Computed values

When CuAuLi₈ (space group I4₁/a, no. 88) is calculated with DFT-HSE06, the density of states within about 0.4 eV of the Fermi energy is 0.321 states/eV per atom. When a neutral Mo vacancy in YMo6Se8 (space group R-3) (30-atom cell) is calculated with DFT-HSE06 (remark: doubtful: the average over energy may be far from the value at the Fermi level itself, and can even change the other way), the density of states within about 0.4 eV of the Fermi energy is 0.189 states/eV per atom. We ran DFT-r2SCAN on CrAl₁₂ (space group Im3̄, no. 204) and found that its density of states within about 0.4 eV of the Fermi energy is 0.370 states/eV per atom, its isotropic shear modulus μ (Hill approximation) is 62.26 GPa, its polycrystalline Young's modulus (Hill) is 153.5 GPa, its single-crystal elastic constant C11 is 174.0 GPa, its single-crystal elastic constant C12 is 56.80 GPa and its single-crystal elastic constant C44 is 64.83 GPa. We ran DFT-HSE06 on Al₅Ga₃N₆Sb₂ (space group Cm, no. 8) and found that its density of states within about 0.4 eV of the Fermi energy is 0.117 states/eV per atom. We ran DFT-PBEsol on Ba₂Ga₆SiGe (space group Amm2, no. 38) and found that its density of states within about 0.4 eV of the Fermi energy is 0.271 states/eV per atom. We ran DFT-r2SCAN on the neutral Nb_Fe defect in NbFeNiGa (space group F4̄3m, no. 216) (32-atom cell) and found that its density of states within about 0.4 eV of the Fermi energy is 0.548 states/eV per atom, its near-EF spin polarization is 11.06 %, its total magnetic moment per cell is 12.68 μB and its largest local spin magnetic moment μ_spin is 1.637 μB. We ran DFT-PBEsol on Ta₄CoCu₃Al₄ (space group Amm2, no. 38) (at 10 GPa) and found that its density of states within about 0.4 eV of the Fermi energy is 0.709 states/eV per atom. When W3P2N (space group P-62c) is calculated with rSCAN, the density of states within about 0.4 eV of the Fermi energy is 0.469 states/eV per atom. We ran DFT-HSE06 on Hf₂MoTl (space group Cmmm, no. 65) and found that its density of states within about 0.4 eV of the Fermi energy is 0.394 states/eV per atom. When half-Heusler MnRhSb is calculated with r²SCAN+rVV10, the density of states within about 0.4 eV of the Fermi energy is 0.584 states/eV per atom, the near-EF spin polarization is 5.36 % and the largest local spin magnetic moment μ_spin is 4.001 μB. When the neutral v_O defect (site 2 of 4) in WV₂IrO₈ (space group Imm2, no. 44) (36-atom cell) is calculated with DFT-r2SCAN, the density of states within about 0.4 eV of the Fermi energy is 0.242 states/eV per atom, the near-EF spin polarization is 83.51 %, the total magnetic moment per cell is 8.998 μB and the largest local spin magnetic moment μ_spin is 1.451 μB. When Sc₃As₂Se (space group C2/m, no. 12) (Immm order) is calculated with DFT-HSE06, the density of states within about 0.4 eV of the Fermi energy is 0.261 states/eV per atom. When SnNi2Se2S (space group C2/m) is calculated with rev-vdW-DF2, the density of states within about 0.4 eV of the Fermi energy is 0.540 states/eV per atom. When Zr₂Hf₂S₆TeSe (space group Cm, no. 8) is calculated with DFT (LDA), the density of states within about 0.4 eV of the Fermi energy is 0.168 states/eV per atom. We ran DFT-PBEsol on the neutral Al_Ni defect (site 1 of 3) in CoNi₃Al₂ (space group P4mm, no. 99) (24-atom cell) and found that its density of states within about 0.4 eV of the Fermi energy is 0.957 states/eV per atom, its near-EF spin polarization is -16.99 % and its largest local spin magnetic moment μ_spin is 0.414 μB. As measured, CrPt3 (Pm-3m) has an ordered moment of 2.22 μB (for Cr, 300 K, ordered alloy). We ran DFT-r2SCAN on CrPt₃ (space group I4/mmm, no. 139) and found that its density of states within about 0.4 eV of the Fermi energy is 0.959 states/eV per atom and its largest local spin magnetic moment μ_spin is 3.087 μB. We ran DFT-HSE06 on LaPd₂Au₂Ag (space group Imm2, no. 44) and found that its density of states within about 0.4 eV of the Fermi energy is 0.202 states/eV per atom. We ran mBEEF on Hf6In2N (space group P-3m1) and found that its density of states within about 0.4 eV of the Fermi energy is 0.816 states/eV per atom. When Ni substituting for Au in LaAuAgGe2 (space group I-4m2) (11.1% Ni) is calculated with DFT-PBEsol, the density of states within about 0.4 eV of the Fermi energy is 0.300 states/eV per atom. When SrPtGa₂Si (space group Fmm2, no. 42) is calculated with SG4, the density of states within about 0.4 eV of the Fermi energy is 0.400 states/eV per atom. When HfZr2MoN4 (space group C2) is calculated with DFT-r2SCAN, the density of states within about 0.4 eV of the Fermi energy is 0.284 states/eV per atom. When MgNi₂Te₃ (space group P6₃22, no. 182) (+1.6% biaxial strain in the (0001) plane, other dimensions held) is calculated with SCAN, the density of states within about 0.4 eV of the Fermi energy is 0.600 states/eV per atom. We ran vdW-DF-cx on Ag₅Cu₂ (space group I4/mmm, no. 139) and found that its density of states within about 0.4 eV of the Fermi energy is 0.274 states/eV per atom. When TiAl₂ (space group I4₁/amd, no. 141) (+1% biaxial strain in the (001) plane) is calculated with DFT-r2SCAN, the density of states within about 0.4 eV of the Fermi energy is 0.418 states/eV per atom, the strain energy is 2.386 meV per atom and the mean in-plane stress (negative in compression) is 2.418 GPa. We ran v2-sregTM on LaZrCo₂SiGe (space group P2/m, no. 10) (1 + 1 superlattice) and found that its density of states within about 0.4 eV of the Fermi energy is 0.687 states/eV per atom. We ran SCAN on the Al_Ge defect in Sc₄Ge₂Sb (space group I4̄2d, no. 122) (1 in 8) and found that its density of states within about 0.4 eV of the Fermi energy is 0.698 states/eV per atom. We ran DFT-r2SCAN on the Ge_As defect in LaPdAs (space group P6₃/mmc, no. 194) (1 in 8) (remark: doubtful: the average over energy may be far from the value at the Fermi level itself, and can even change the other way) and found that its density of states within about 0.4 eV of the Fermi energy is 0.213 states/eV per atom. We ran DFT (LDA) on Sc2Hf5ZrN8 (space group I4/mmm) and found that its density of states within about 0.4 eV of the Fermi energy is 0.287 states/eV per atom. We ran DFT-PBEsol on Mg₄Hf₄Cu₃AgIn₄ (space group P4̄3m, no. 215) (remark: doubtful) and found that its density of states within about 0.4 eV of the Fermi energy is 0.429 states/eV per atom. We ran WC on Mg₃RhIn₃ (space group P6₃/mmc, no. 194) and found that its density of states within about 0.4 eV of the Fermi energy is 0.377 states/eV per atom. When the Hf_Co defect in C15 TiCo₂ (1 in 16) is calculated with optB86b-vdW, the density of states within about 0.4 eV of the Fermi energy is 1.428 states/eV per atom. We ran r²SCAN+SOC on W₅Si₃ (space group I4/mcm, no. 140) (+1.6% biaxial strain in the (110) plane, other dimensions held) and found that its density of states within about 0.4 eV of the Fermi energy is 0.567 states/eV per atom.